First-principles data

Crystal & Space group & Case & Functional & Remark & Result & experiment \\
\hline
CrTaO4 (chromium(III) tantalate) & #109 & - & r2SCAN+U & - & electron density of states mass 4.0 m_e; effective density of conduction states at 300 K 2e+20 per cm³; distance to the next conduction band of its spin 0.05 eV; hole mass 6.5 m_e; hole density of states mass 7.2 m_e; effective density of valence states at 300 K 4.8e+20 per cm³ & - \\
Zn3PtSc4 & #47 & - & r²SCAN & - & reflectance (450 nm) 42 %; reflectance (550 nm) 48 %; reflectance (633 nm) 51 %; reflectance (650 nm) 51 % & - \\
B2NP & #115 & - & PBEsol+D4 & doubtful & static permittivity 10.2 & - \\
Zr4Co3Ru & Pmmm & - & r²SCAN & - & energy of formation -0.41 eV per atom & - \\
rhombohedral lanthanum aluminium oxide & #167 & La vacancy neighboring Ca substituting for La (V_La–Ca_La) & HSE & the host may rearrange around Ca_La–v_La(+1); a lower state of Ca_La–v_La(+1) may be missing & binding energy (positive if they attract) (Ca_La(0) + v_La(+1) → Ca_La–v_La(+1)) 1.47 eV & - \\
Y6Cu16Al7 & Fm-3m & - & r²SCAN & - & bulk modulus 103 GPa & - \\
Ir2LaB2N & #139 & - & r²SCAN & - & absorption of a small sphere in water (400 to 700 nm) 11 μm²/μm³; absorption of a small sphere in water (700 to 1350 nm) 6.2 μm²/μm³ & - \\
Sn3Pb5 & #123 & - & MS2 & doubtful & density of states within about 0.2 eV of the Fermi level 0.412 states/eV per atom & - \\
Ru2Ba5O10 & #20 & - & r2SCAN and HSE06 & - & highest polar longitudinal frequency 741 cm-1 & - \\
NiPt2Mg & #65 & +2.25% [010]/[100] shear strain & r²SCAN & - & lowest optical phonon at the zone centre (negative if imaginary) 66.08 cm⁻¹ & - \\
Al2NP & #160 & -2.4% biaxial strain parallel to (0001) & rev-vdW-DF2 & - & energy relative to the unstrained cell 12.26 meV/atom; mean in-plane stress, positive in tension -5.166 GPa & - \\
MgCu2SiTe3S & #8 & at a temperature of 300 K & r2SCAN+rVV10 & - & cubic forces at classical thermal displacements percent of harmonic 21; four phonon percent of heat carrying phonons scattering 14; tunnelling percent of conductivity 1 & - \\
Co2FeB & #62 & - & r²SCAN & - & calculated band gap 0.00 eV & - \\
ZnPtYGe2 & #119 & - & r²SCAN & - & reflectance (450 nm) 51 %; reflectance (550 nm) 49 %; reflectance (633 nm) 53 %; reflectance (650 nm) 53 % & - \\
Al2GaInO6 & #15 & - & r²SCAN & - & bulk over shear modulus 1.90; longitudinal sound speed 6.67 km/s; transverse sound speed 3.71 km/s; mean sound speed 4.13 km/s; Debye temperature 544 K; minimum lattice thermal conductivity 1.5 W/(m K) & - \\
TaW5Mo & Fmm2 & -1.5% biaxial strain in the (001) plane & r²SCAN & - & volume 15.8 Å³ per atom & - \\
Sn2TaSe4Te2 & C2/m & - & LDA & - & density of states within about 0.2 eV of the Fermi level 0.510 states/eV per atom & - \\
AlVO4 & I-4 & (112) surface, ending in half a plane of O over 2 O and AlV, from the bulk band edges & r²SCAN & - & surface electron affinity 5.06 eV & - \\
Al2ZnAu2 & #59 & - & r²SCAN & - & bulk modulus 117 GPa & - \\
TiHfCu2Ge4 & P4mm & - & GGA-PBEsol & - & lowest optical phonon at the zone centre (negative if imaginary) 96.74 cm⁻¹; resistivity from phonons at 300 K (in the basal plane) 23.06 μΩ cm; resistivity from phonons at 300 K (along c) 37.98 μΩ cm; electron-phonon coupling constant λ 0.407; electrons' mean free path at 300 K 6.176 nm & - \\
MgGaAlTe3Se & P1 & - & r²SCAN & - & mean static permittivity 9.2; mean polar phonon 31 meV; mean phonon 20 meV & - \\
TlTi2C & #194 & - & r²SCAN & - & bulk modulus 135 GPa & - \\
Al5N3As2 & #160 & - & HSE & - & calculated band gap 0.00 eV & - \\
Mn2Rb3Cl7 & #139 & - & r2SCAN+U+rVV10 & - & electrons per atom (filled shells, Rb 4p) 6.0; band centre from the valence band top (filled shells, Rb 4p) -9.12 eV; electrons per atom (filled shells, Mn 3d) 5.2; band centre from the valence band top (filled shells, Mn 3d) -2.50 eV; electrons per atom (filled shells, Cl 3p) 5.7; band centre from the valence band top (filled shells, Cl 3p) -1.85 eV & - \\
tetragonal HfO2 (101) on La2O2S (0001) & - & - & r2SCAN+rVV10 & - & work of separation 1.49 J/m²; shortest distance across 2.03 Å; interface dipole 2.00 eV & - \\
C16H16N2O2S & #2 & - & r2SCAN+rVV10 & - & energy above hull 181 meV/atom; cohesive energy 4.98 eV/atom; density 1.44 g/cm³ & - \\
CaC8O4F4·4H2O & #11 & - & r2SCAN+rVV10 & - & bulk modulus 35 GPa & - \\
ZB indium monophosphide & - & - & a model fitted to full electron-phonon transport (PBEsol, on bands fitted to HSE06's) & - & best power factor with electrons, as a mean over directions, by a model fitted to full matrix elements 16 μW/(cm K²) & - \\
C20H10Cl2N2O2 (dichloroquinacridone) & #2 & - & r2SCAN + spin-orbit coupling & - & valence spin splitting 0.00 meV; valence spin splitting coefficient α 0.00 eV Å; conduction spin splitting 0.00 meV; conduction spin splitting coefficient α 0.00 eV Å & - \\
Sb2OTe2 & #12 & holes & HSE06 + spin-orbit coupling & - & highest power factor over relaxation time (300 K) 17 ×10¹⁰ W/(m K² s); highest power factor over relaxation time (600 K) 31 ×10¹⁰ W/(m K² s); highest power factor over relaxation time (900 K) 37 ×10¹⁰ W/(m K² s) & - \\
alpha-lithium alanate & #14 & - & r²SCAN & - & density 0.94 g/cm³; energy above competing phases 28 meV/atom; cohesive energy 2.62 eV/atom & density 917 kg/m³ (298 K), cohesive energy 1472.7 kJ/mol (298.15 K, atomisation enthalpy at 298 K) \\
C18H12N2O2Pt & P21/c & - & r2SCAN+rVV10 & - & electron density of states mass 6.2 m_e; effective density of conduction states at 300 K 3.8e+20 per cm³; distance to the next conduction band 0.00 eV; hole mass 4.4 m_e; hole density of states mass 8.4 m_e; effective density of valence states at 300 K 6.1e+20 per cm³ & - \\